Simulation summary

V2H (divanadium hydride) in I4_1/amd | PBEsol | mean atomic volume: 9.3 Å^3/atom
NiPt intermetallic in P-1 | r2SCAN | shear elastic modulus: 83.9 GPa | Poisson coefficient: 0.33 | calculated density: 15.9 g/cm³ | B: 219 GPa | elastic anisotropy (universal index): 0.45
AgGaGeS4 (AGGS) in I-4, missing S atom | r2SCAN with HSE06 band edges | emission FWHM at 300 K for electron capture in charge state +2: 0.44 eV
Ba2PdPt2 intermetallic in Immm | r2SCAN | ε″ (interband, 3 eV): 12 | ε″ (interband, 5 eV): 6.1
PdCuAl2 in Fm-3m | r2SCAN | CIE 1976 lightness: 80 | redness (a*): -2 | CIELAB b*: 0.00 | C* (CIELAB color): 2
Sn6GeSi3 in R3m, neutral missing Si atom (next to 3 Si and 1 Sn), 30-atom simulation cell | HSE06 | density of states within about 0.4 eV of the Fermi energy: 0.209 states/eV per atom
MoPt in Pmma | MEAM (force field) | mean atomic volume: 14.8 Å^3/atom
SbNTe in P2_1/c | LDA (remark: doubtful: the result may have an error that comes from the set-up or the analysis) | lowest ω_opt(Γ) (< 0 if imaginary): 11.04 cm^-1